Simulation summary

| Crystal | Space group | System | lab value | Method | Result |
|---|---|---|---|---|---|
| trigonal Sb₂Te₃ | P-3m1, #164 | at 300 kelvin | Sb2Te3 (R-3m): thermal conductivity 0.04 W/(cm K) (300 K) | r2SCAN+rVV10 | lattice contribution to the thermal conductivity 1.6 W/(m·K); monoisotopic lattice thermal conductivity 1.6 W/(m·K); polycrystalline lattice thermal conductivity (100 nm grain size) 1.2 W/(m·K); lattice thermal diffusivity 1.3 mm²/s; constant-volume heat capacity 1.22 MJ/(m³ K); Cv-weighted anharmonic phonon linewidth as % of frequency 3.5 |
| triclinic Mn(PO₄)F | P-1, #2 | at 300 kelvin | - | r2SCAN+U | κ_lat (a axis) 12 W/(m·K); lattice thermal conductivity along the b axis 13 W/(m·K); lattice thermal conductivity along the c axis 14 W/(m·K) |
| monoclinic CuNiFe₄O₈ | C2/m, #12 | at 600 kelvin | - | r2SCAN+U | κ_lat (a axis) 8.2 W/(m·K); lattice thermal conductivity along the b axis 10 W/(m·K); lattice thermal conductivity along the c axis 9.4 W/(m·K) |
| monoclinic U₂(C₂O₄)F₆·2H₂O | C2/c, #15 | at 300 kelvin | - | r2SCAN+U | lattice contribution to the thermal conductivity 2.3 W/(m·K); monoisotopic lattice thermal conductivity 2.3 W/(m·K); polycrystalline lattice thermal conductivity (100 nm grain size) 1.8 W/(m·K); lattice thermal diffusivity 0.93 mm²/s; constant-volume heat capacity 2.43 MJ/(m³ K) |